Simulation summary

Crystal & Space group & Functional & Result \\
\hline
Ti$_{2}$O$_{3}$ & Cm & HSE06 & theoretical smallest direct band-gap energy E$_{g}$,dir 1.81 eV \\
La$_{3}$O$_{3}$S & R$\bar{3}$ & r2SCAN & theoretical smallest direct band-gap energy E$_{g}$,dir 0.55 eV \\
VRhO$_{4}$ & Cmcm & HSE06 & theoretical smallest direct band-gap energy E$_{g}$,dir 2.36 eV; theoretical SOC-corrected band gap 2.13 eV \\
KFeAsF6 & C2 & r²SCAN+U & theoretical smallest direct band-gap energy E$_{g}$,dir 3.56 eV \\